Calculated properties

r2SCAN+rVV10 gives the rubidium scandium arsenide Rb3ScAs2 (space group No. 72) an n-type DOS effective mass of 0.44 mₑ, an effective conduction band density of states (300 K) of 7.2e+18 cm^-3, an E_CB2 − E_CB1 of 0.64 eV, a hole eff. mass of 0.86 mₑ, a DOS effective mass m*_DOS (holes) of 1.2 mₑ and a VB effective density of states at 300 K of 3.4e+19 cm^-3.

r2SCAN meta-GGA gives the gold titanium sulfide AuTiS2 (space group No. 194) a total magnetic moment per atom of 0.00 μ_B/atom.

r2SCAN shifted to the HSE06 gap gives the potassium magnesium plutonium oxide K2MgPu3O12 (space group No. 2) a refractive index in the long-wavelength limit of 2.04, a clamped-ion dielectric permittivity ε(∞) of 4.17, a refractive index n (λ = 589 nm) of 2.19, a birefringence in the long-wavelength limit of 0.102, a birefringence at 589 nm of 0.252 and an optical absorption edge at 1 μm⁻¹ (direct transitions only) of 2.51 eV.

HSE06 hybrid DFT predicts that C40H24F4N2O8Ru2 (space group No. 2) has a computed bandgap energy of 0.89 eV.

r2SCAN+rVV10 predicts that P2TeSe2 (space group No. 12) has a formation energy from the elements of 0.04 eV atom⁻¹.

r2SCAN meta-GGA gives the Nb-Rh-Pt compound Nb2Rh5Pt5 (space group No. 12) an average interband ε₂ between 800 and 2500 nm of 70.

r2SCAN meta-GGA predicts that the La-Mg-Ga compound La3Mg2Ga9 (space group No. 71) has a DOS(EF) of 0.30 per eV per atom.

r2SCAN with HSE06 band edges predicts that a V_Ga center in β-Ga2Se3 (space group No. 9) (Wyckoff position 4a at (0, 0.09, 0), chemical potentials most favourable to the defect) has a formation energy at the VBM for charge state +1 of 1.33 eV, a formation energy at the VBM for charge state 0 of 1.77 eV, a formation energy at the VBM for charge state -1 of 1.97 eV, a formation energy at the VBM for charge state -2 of 3.49 eV and a formation energy at the VBM for charge state -3 of 5.21 eV.

r2SCAN+rVV10 gives the bismuth zirconium oxide BiZrO4 (space group No. 2) a maximum acousto-optic figure of merit M2 for longitudinal waves of 6.71 10⁻¹⁵ s³/kg, a highest value of the Brillouin figure n⁷p²/(ρv) of 406.7 10⁻⁹ m² s/kg, a pressure coefficient of the mean refractive index of -1.04 10⁻³ per GPa and a maximum stress-optic constant C of 15.22 per TPa.

r2SCAN with HSE06 band edges predicts that Sm on Cd's site in Cd2GeSiP4 (space group I-4) (site 2c at 0 0.5 0.25, in the growth that favours it most) has a formation energy at the VBM for charge state +1 of 0.85 eV, a formation energy at the VBM for charge state 0 of 2.57 eV, a formation energy at the VBM for charge state -1 of 4.46 eV, a formation energy at the VBM for charge state -2 of 6.73 eV and a formation energy at the VBM for charge state -3 of 8.98 eV.

r2SCAN+rVV10 predicts that a-GeTeSe (atomic ratio Ge:Te:Se = 28:23:49) (remark: a learned potential made the glass; its conductivities tend to be high) has a Cahill-Pohl minimum thermal conductivity at 300 K of 0.25 W/mK, a κ_min (Cahill-Pohl, high-T limit) of 0.25 W/mK, a longitudinal sound velocity of 2.16 km s⁻¹ and a transverse speed of sound of 1.18 km s⁻¹.

r2SCAN meta-GGA gives Zn2Te2O7 (space group No. 1) an electron band mass of 1.10 mₑ.

r2SCAN+rVV10 gives C16H12Br2N2 (space group No. 9) an energy above the hull (EAH) of 282 meV per atom, a cohesive energy (E_coh) of 5.11 eV atom⁻¹ and a density ρ of 1.88 g/cm³.

HSE06 hybrid DFT gives the tantalum niobium oxide TaNbO5 (space group No. 8) (+3% shear, axes [001] and [010]) a computed bandgap energy of 4.38 eV.

HSE06 hybrid DFT predicts that the W-Rh compound WRh7 (space group No. 225) (remark: without LO-TO splitting) has a highest-frequency Γ mode without LO–TO splitting of 253 cm^-1.

r2SCAN meta-GGA predicts that the Ti-Bi compound Ti3Bi2 (space group No. 166) has a lattice parameter along the a axis of 5.947 Å, a c lattice constant of 20.89 Å, a density ρ of 8.744 g/cm³ and a mean nearest-neighbor separation of 2.872 Å.

r2SCAN+rVV10 with HSE06 band edges gives the cubic BaO (100)/cubic CaS (100) heterointerface an Ev(BaO) - Ev(CaS) of -1.04 eV and an Ec(BaO) - Ec(CaS) of -1.21 eV.

r2SCAN meta-GGA predicts that the Mn-Fe-Ir compound MnFeIr6 (space group No. 123) has an imaginary dielectric function ε2 (interband only) at 3 eV of 20 and an imaginary dielectric function ε2 (interband only) at 5 eV of 7.4.

r2SCAN meta-GGA gives InGa3As2Sb2 (space group No. 160) a wavenumber of the lowest-lying optical phonon at the Brillouin zone centre (negative if imaginary) of 32.65 cm^-1.

r2SCAN shifted to the HSE06 gap gives Ca2Ti2O5Se2 (space group No. 12) a computed absorption edge offset above Eg of 1.34 eV, an optical absorption edge at 10 μm⁻¹ (direct transitions only) of 3.72 eV, an α_dir(589 nm) of 0.73 per μm and a photovoltaic efficiency limit of a 0.5 μm film from direct optical transitions of 6.1 %.

r2SCAN+D4 gives the gallium telluride Ga2Te5 (space group No. 87) (uniaxial [001] strain of -1.2%) a mean clamped-ion dielectric constant of 12.11 and a n∞ (orientational average) of 3.481.

MACE-MPA-0 (machine-learned potential) predicts that the lithium barium cobalt hydride LiBaCoH6 (space group No. 216) (remark: doubtful: the cell is unstable against strain in DFT) has a C11 of 73.15 GPa, a C12 of 25.29 GPa and a C44 of -21.97 GPa.

r2SCAN meta-GGA gives the yttrium scandium arsenide YScAs2 (space group No. 166) a bulk modulus K of 86 GPa.

DFT-LDA predicts that TlAlPAs (space group No. 115) has a wavenumber of the lowest-lying optical phonon at the Brillouin zone centre (negative if imaginary) of 36.88 cm^-1.

r2SCAN meta-GGA gives the samarium cobalt silicide SmCo9Si4 (space group No. 140) a total mag. moment w/o 4f contribution of 10.09 μB per formula unit, a magnetisation excluding the 4f contribution of 0.69 T and a percentage spin polarisation at EF without 4f moments of 53.

r2SCAN meta-GGA gives CaNbRh2 (space group P4/mmm) a Ca 3d projected DOS at the Fermi level (states/eV per Ca atom) of 0.41, a Nb 4d projected DOS at the Fermi level (states/eV per Nb atom) of 1.20 and a Rh 4d projected DOS at the Fermi level (states/eV per Rh atom) of 0.57.

r2SCAN meta-GGA predicts that the La-Ni-Pd-Ga compound LaNiPdGa2 (space group No. 129) has a ħω_p of 4.16 eV, a root-mean-square Fermi velocity of 4.47 ×10⁵ m/s, a ρ0 × λ of 13.7 ×10⁻¹⁶ Ω m², a lowest Drude plasma frequency of 2.87 eV, a largest principal plasma frequency of 4.68 eV and a ρλ along the most favorable axis of 10.9 ×10⁻¹⁶ Ω m².

r2SCAN meta-GGA gives the Zr-Ir-Al compound Zr6IrAl2 (space group No. 189) a reflectance at 450 nm of 55 %, a reflectance at 550 nm of 51 %, a reflectance at 633 nm of 54 % and a reflectance at 650 nm of 53 %.

PBEsol+DMFT predicts that NiPd3 (space group P4/nmm) has a largest long-lived d-shell local moment in the paramagnetic state of 0.576 Bohr magnetons, a largest instantaneous d-shell magnetic moment of 1.070 Bohr magnetons and a quasi-particle mass in units of the bare band mass of 1.733.

r2SCAN meta-GGA gives the zirconium gallium carbide Zr2GaC (space group No. 166) a ρ (I ∥ a) at 300 K of 18 μΩ·cm and an electrical resistivity along the c axis at 300 K of 54 μΩ·cm.

r2SCAN+rVV10 predicts that hexagonal Ti5Si3 (10-10)/cubic YAg (110) has a work of separation (WoS) of 3.04 J/m2, a shortest interatomic distance across the interface of 2.63 Å and a contact potential across the interface of 0.506 eV.

r2SCAN+U gives BaCrAsO6 (space group P312) a highest lattice vibrational frequency of 744 cm^-1, a frequency of the uppermost LO branch as q → 0 of 737 cm^-1, an average phonon frequency ⟨ω⟩ of 390 cm^-1, a Debye temperature from the mean phonon frequency of 748 K, a width of the widest forbidden frequency range between phonon bands of 38 cm^-1 and a zero-point vibrational energy (ZPVE) of 72.5 meV per atom.